Crystal	Symmetry	Method	E_coh (DMC) [eV/atom]
orthorhombic Na2SiP2	Ibam, No. 72	diffusion Monte Carlo on cohesion (with LDA's fixed nodes)	3.21